crystal	space group	method	ωLO,max [cm⁻¹]
Ag2 Mg1 P2 S6	No. 15	r2SCAN	582
Cr1 Fe1 La2 O6	No. 14	r2SCAN+U and HSE06	678
F7 Y1 Zr1	No. 4	r2SCAN	638
Bi1 I1 Mn1 Se2	No. 12	r2SCAN+rVV10 and PBEsol+U	216